DFT results

C11b niobium disilicide, +6.75% shear strain between [100] and [001]; HSE06; theoretical bandgap energy: 0.0 eV; vs observed: unstrained NbSi2 (phase not stated): band gap 0 eV (metallic, no gap)
CHBr3 [P63], at 8 GPa; HSE06+D3; theoretical bandgap energy: 4.4 eV